{"formula": "orthorhombic ZnGaSnSb3", "sg": "No. 44", "case": "face: (0 1 0), rich: Sb", "xc": "r2SCAN+rVV10", "(010) surface energy γ for the lowest-energy termination at the antimony-rich limit [J/m2]": 0.57, "WF of the (010) termination with the lowest surface energy at the Sb-rich chemical potential limit [eV]": 4.88}
{"formula": "orthorhombic VMo2TaS8", "sg": "No. 25", "xc": "r2SCAN+D3(BJ)", "lowest optical-branch frequency at the BZ center (negative for an imaginary mode) [1/cm]": 27.06}
{"formula": "monoclinic CoNi2Si3P6", "sg": "No. 5", "xc": "r2SCAN meta-GGA", "formation energy from the elements [eV per atom]": -0.28}
{"formula": "monoclinic thallium tetracyanoborate", "sg": "No. 15", "case": "substitutional P on the C site (PC), on 1 of 16 sublattice sites", "xc": "HSE06 hybrid DFT", "substitutional energy [eV]": 1.88}
{"formula": "PtSSe on PtS2", "xc": "HSE06 with r2SCAN's spin-orbit shift", "calculated bandgap of PtS2 [eV]": 2.62, "calculated bandgap of PtSSe [eV]": 2.11}
{"formula": "tetragonal HgAl2Te4", "sg": "No. 82", "xc": "HSE06+SOC", "equilibrium electron-hole pair density of the undoped crystal at 900 K [per cm³]": 1.5e+15}
{"formula": "Pt3Al", "sg": "P4/mbm", "case": "Na substituting for Pt (site 3 of 3), 4.17% Na", "xc": "GAM", "density of states N(E) averaged over approximately E_F ± 0.4 eV [states/eV per atom]": 0.533}
{"formula": "rhombohedral NaIBr6", "sg": "No. 148", "xc": "r2SCAN meta-GGA", "calculated smallest valence-to-conduction band gap at the same k-point [eV]": 2.047}
{"formula": "β-PbO", "sg": "Pbcm", "case": "neutral O vacancy, O-rich", "xc": "r2SCAN+rVV10", "defect formation energy [eV]": 3.60}
{"formula": "MgCdSSe", "sg": "Cm", "case": "neutral O interstitial, 36-atom cell, from the pure elements", "xc": "MACE-MPA-0 (machine-learned potential)", "defect formation energy [eV]": -0.89}
{"formula": "tetragonal CuGaSnSe4", "sg": "No. 82", "xc": "r2SCAN and r2SCAN+rVV10", "largest linear electro-optic coefficient [pm/V]": 6.43, "largest product of the cubed refractive index and the Pockels coefficient [pm/V]": 180, "maximum n³r/ε with ε along the applied field [pm/V]": 15.6}
{"formula": "cubic Y3Co6Ga2", "sg": "No. 229", "xc": "r2SCAN meta-GGA", "mean Bader basin volume V_Bader of Y [Å³]": 16.2, "mean Bader basin volume V_Bader of Co [Å³]": 14.8, "mean Bader basin volume V_Bader of Ga [Å³]": 18.1}
{"formula": "cassiterite (tin dioxide)", "case": "N–H defect pair (N_O–H_i)", "xc": "HSE06 hybrid DFT", "remark": "N_O–H_i(+5) may not be converged; the host may rearrange around N_O–H_i(+5); N_O(+5) can rearrange into a lower defect; N_O(+5) may not be converged; the host may rearrange around N_O(+5)", "E_b (p-type limit, E_F = E_v, energy cost of separating the pair) [eV]": -1.37}
{"formula": "orthorhombic WMoFeB2", "sg": "No. 44", "xc": "r2SCAN meta-GGA", "shear elastic modulus [GPa]": 193, "Young's modulus (Y) [GPa]": 477, "Poisson ratio": 0.24, "mass per unit volume [g/cc]": 11.5, "bulk modulus of elasticity [GPa]": 300, "universal anisotropic index": 0.27}
{"formula": "monoclinic CsRb2NbSe3Te", "sg": "No. 8", "xc": "HSE06 hybrid DFT", "lowest optical-branch frequency at the BZ center (negative for an imaginary mode) [1/cm]": 27.45}
{"formula": "VCr3Ni3", "sg": "Amm2", "xc": "r2SCAN meta-GGA", "atomic volume [Å³ per atom]": 11.8}